PuBr4 in C2/c, No. 15 | r²SCAN+rVV10 | net spin moment: 0.80 μ_B/atom
Cs2VI5Cl in Cm, No. 8 | r²SCAN+U+rVV10 | D(E_F): 0.31 per eV per atom
C10H13NO5 in P-1 | r²SCAN+rVV10 shifted to the HSE06 gap | long-wavelength limit of the optical refractive index n_∞: 1.68 | optical permittivity ε_opt: 2.82 | index of refraction n for 589 nm light: 1.71 | optical birefringence (λ → ∞): 0.194 | birefringence at 589 nm: 0.214 | Abbe number: 34
TiGe2O6 in C2/c, Al on Ti's site | r²SCAN with HSE06 band edges | (0/-) acceptor level above the valence band: 1.70 eV | (0/-) acceptor level below the conduction band: 3.42 eV
Bi2MnIrO8 in Cmmm, No. 65 | r²SCAN+U | bulk modulus B_0: 129 GPa
Sr3Ag9In2 in Immm | r2SCAN meta-GGA | lightness (L*): 89 | CIELAB a*: -1 | CIELAB yellow-blue coordinate b*: 3 | C* (CIELAB color): 3
wurtz-stannite Cu2FeSiS4 | r2SCAN meta-GGA | shear modulus G: 34 GPa | elastic modulus (E): 90 GPa
Ce3Pt3Bi4 in I-43d, No. 220 | r²SCAN+rVV10 | Fermi-level density of states g(E_F) in the presence of SOC: 1.03 per eV per atom
Ca2TaWO6 in R3, at 300 K | r²SCAN+U | median mean free path Λ of thermal energy carriers: 17 nm | median speed of heat-carrying phonons: 3.1 km s⁻¹ | median relaxation time τ of the heat carriers: 4.6 ps
MgHgZn2TeSe3 in P1, No. 1 | PET-MAD-S 1.6+D3(BJ) (machine-learned potential) | bulk modulus B_0: 52 GPa
Ti5H6 in Immm, No. 71 | r2SCAN meta-GGA | d_NN(Ti–H): 1.86 angstrom
C14H4N4O2S2 in P2_1/c, No. 14 | r²SCAN+rVV10 | avg. Bader charge (C): 0.29 e | avg. Bader charge (H): 0.13 e | avg. Bader charge (O): -1.15 e | avg. Bader charge (N): -1.34 e | avg. Bader charge (S): 1.56 e
Rb2H(BH4) in Imm2, No. 44 | r²SCAN shifted to the HSE06 gap | absorption threshold for vertical transitions at α = 1 μm⁻¹: 4.85 eV | calculated onset–gap separation (E_onset − E_gap): 0.01 eV | absorption threshold for vertical transitions at α = 10 μm⁻¹: 4.99 eV | linear absorption coefficient (direct transitions, 589 nm): 0.00 per μm | theoretical maximum power conversion efficiency of a 0.5 μm thick solar cell from direct absorption: 0.0 %
(01-1)-oriented triclinic KGdMo2O8 surface, top layer O, then O and 2 O, from the bulk band edges | r2SCAN meta-GGA | surface electron affinity: 4.09 eV
ordered K1.5Na0.5S in Ibam, No. 72 | r²SCAN+rVV10 | calculated E_g: 2.83 eV
LaCO in C2/m, No. 12 | DD-RSH-CAM with spin-orbit coupling | offset of the lowest direct gap above the band gap calculated with DD-RSH-CAM: 0.00 eV